At the DFT (r2SCAN) level, a (100)-oriented surface of Ru₂MnAl [Fm3̄m, no. 225] (outermost layer 2 Ru, subsurface MnAl) shows an electron work function of 4.01 eV.

According to DFT (r2SCAN), Ag₂Si₂O₅ [Pbcn, no. 60] has a cell volume per atom of 14.0 Å³ per atom.

At the r2SCAN+rVV10 level, Si2SeS3 [Cm] shows an elastic constant C46 of 2.7 GPa.

According to DFT (r2SCAN), AmMoN₃ [C2/c, no. 15] has a J_s of 0.92 T and a spin polarization at E_F of 100 %.